{"compound": "beta-PbCsBr3", "system": "uniaxial [001] strain of -3%", "method": "r2SCAN meta-GGA", "computed direct gap E_g,dir [eV]": 2.227}
{"compound": "BaZr(BO3)2", "space_group": "R-3c", "system": "gap: G0W0", "method": "r²SCAN with the gap of G0W0 from r²SCAN, with independent particles", "highest principal refractive index n_max (λ → ∞)": 1.74, "E_0 (Wemple-DiDomenico model) [eV]": 12.6}
{"compound": "Al2Y3Si4", "space_group": "C2/m", "method": "r2SCAN meta-GGA", "ε_2^inter(3 eV)": 12, "ε_2^inter(5 eV)": 9.1}
{"compound": "C5H7N3S", "space_group": "P21/c", "method": "r²SCAN+rVV10 shifted to the HSE06 gap", "static index of refraction (electronic only)": 1.79, "ε_∞": 3.19, "n at 589 nm": 1.83, "birefringence Δn at long wavelengths": 0.370, "589 nm birefringence": 0.410, "Abbe no.": 28}